Formula & Space group & Functional & Remark & Result \\
\hline
FeSb2 & Pnnm & DFT-r2SCAN & - & largest atomic magnetic moment 2.03 μ_B; saturation magnetization 0.00 T; abs(P(EF)) 0.00 % \\
tetragonal CoTa2O6 (cobalt tantalate) & P42/mnm & r2SCAN+U & - & largest atomic magnetic moment 2.63 μ_B; saturation magnetization 0.00 T; energy of the lowest non-ferromagnetic order relative to the ferromagnetic state -3 meV per magnetic atom \\
orthorhombic O16V13 & Fmm2 & SCAN & the magnetic order is undecided & largest atomic magnetic moment 1.93 μ_B; saturation magnetization 0.24 T; abs(P(EF)) 9 % \\
monoclinic AlHg2LiNi4O8 & P2/m & r2SCAN+U & - & largest atomic magnetic moment 1.67 μ_B; saturation magnetization 0.00 T; energy of the lowest non-ferromagnetic order relative to the ferromagnetic state -8 meV per magnetic atom \\
monoclinic CrPdSe3 & P21/c & r2SCAN+rVV10 & - & largest atomic magnetic moment 2.79 μ_B; saturation magnetization 0.32 T; abs(P(EF)) 2 %; energy of the lowest non-ferromagnetic order relative to the ferromagnetic state 10 meV per magnetic atom \\
Mn3Co3Ga2 & Pmmm & DFT-r2SCAN & - & largest atomic magnetic moment 3.58 μ_B; saturation magnetization 1.75 T; abs(P(EF)) 20 %; energy of the lowest non-ferromagnetic order relative to the ferromagnetic state 4 meV per magnetic atom \\
Cs2WF7 & Pnma & r2SCAN+U & the magnetic order is undecided & largest atomic magnetic moment 0.48 μ_B; saturation magnetization 0.06 T; energy of the lowest non-ferromagnetic order relative to the ferromagnetic state 0.0 meV per magnetic atom \\
monoclinic Ba3InN4Sc & C2/c & DFT-r2SCAN & - & largest atomic magnetic moment 0.22 μ_B; saturation magnetization 0.00 T; abs(P(EF)) 0.00 %; energy of the lowest non-ferromagnetic order relative to the ferromagnetic state -30.1 meV per magnetic atom \\
monoclinic Ge2MgNiO6 & C2/c & DFT-r2SCAN & the magnetic order is undecided & largest atomic magnetic moment 1.66 μ_B; saturation magnetization 0.22 T; energy of the lowest non-ferromagnetic order relative to the ferromagnetic state -3 meV per magnetic atom \\
rhombohedral Fe2GaGe8Mg11Mn7O40Rh & R3m & r2SCAN+U & - & largest atomic magnetic moment 4.18 μ_B; saturation magnetization 0.00 T; energy of the lowest non-ferromagnetic order relative to the ferromagnetic state -149 meV per magnetic atom \\
monoclinic Fe10Ni7O24Ti & C2/m & DFT-r2SCAN & - & largest atomic magnetic moment 3.77 μ_B; saturation magnetization 0.00 T; energy of the lowest non-ferromagnetic order relative to the ferromagnetic state -229 meV per magnetic atom \\
tetragonal CaCo2Ge2 & I4/mmm & DFT-r2SCAN & - & largest atomic magnetic moment 1.28 μ_B; saturation magnetization 0.00 T; abs(P(EF)) 0.00 %; energy of the lowest non-ferromagnetic order relative to the ferromagnetic state -9 meV per magnetic atom \\
monoclinic CaCrO6SrTi & C2/c & r2SCAN+U & - & largest atomic magnetic moment 1.68 μ_B; saturation magnetization 0.21 T; energy of the lowest non-ferromagnetic order relative to the ferromagnetic state 5 meV per magnetic atom \\
monoclinic FeGa3O6 & C2/c & r2SCAN+rVV10 & - & largest atomic magnetic moment 3.92 μ_B; saturation magnetization 0.00 T; energy of the lowest non-ferromagnetic order relative to the ferromagnetic state -8 meV per magnetic atom \\
orthorhombic CaCoIn4 & Pmma & DFT-r2SCAN & the magnetic order is undecided & largest atomic magnetic moment 0.71 μ_B; saturation magnetization 0.00 T; abs(P(EF)) 0.00 %; energy of the lowest non-ferromagnetic order relative to the ferromagnetic state -5 meV per magnetic atom \\
hexagonal BNiS7Y3 & P63 & DFT-r2SCAN & - & largest atomic magnetic moment 1.33 μ_B; saturation magnetization 0.00 T; energy of the lowest non-ferromagnetic order relative to the ferromagnetic state -57 meV per magnetic atom \\